Calculated properties

Ba2AgPtO6 [I4/m]; r2SCAN; rms displacement along one axis at 0 K (Ag): 0.037 Å; rms displacement along one axis at 0 K (Ba): 0.039 Å; rms displacement along one axis at 0 K (Pt): 0.028 Å; rms displacement along one axis at 0 K (O): 0.065 Å
Ca₂Nb₂NiO₈ [No. 15]; r²SCAN+U; volume: 12.1 Å³ per atom